1. (HF)₃(NF₃) [P2₁, No. 4]: r2SCAN+D3 volume 11.7 Å³ per atom
2. RuRhH₆ [Imm2, No. 44], spin-paired calculation: r²SCAN density 6.54 g/cm³, states at Fermi level 0.425 per eV per atom
3. CsBr₃ [Pnma, No. 62]: DD-r2SCANH with spin-orbit coupling excess of the least direct gap over the band gap by DD-r2SCANH 0.07 eV
4. Cs₂HgGeTe₄ [I4̄2m, No. 121]: r2SCAN+rVV10 density 5.76 g/cm³, energy above competing phases -3 meV/atom, cohesive energy 2.71 eV/atom